Calculated properties

At the LDA level, GaTe (space group R3m) shows a unit-cell volume (hexagonal axes, Z = 6) of 350.7 Å³ and a volume per atom of 29.23 Å³.

At the r2SCAN level, RbBr (space group R3m) shows a unit-cell volume (hexagonal axes) of 498.4 Å³ and a number of atoms in the cell of 12.